DFT results

Within r2SCAN+rVV10, Ag(001) on top of SrHfO3(001) (remark: this method failed a lab check: a work of adhesion's change between two substrates) is found to have an interfacial work of separation of 0.940 J m-2, an adhesion work (no more than twice the surface energy of the metal) of 0.935 J m-2 and a Young–Dupré contact angle of 106 degrees.
Within PET-MAD-S 1.6 (machine-learned potential), LaCdPb (P63mc, hexagonal) is found to have a lowest zone-centre optic mode frequency (negative when imaginary) of 33.56 cm^-1.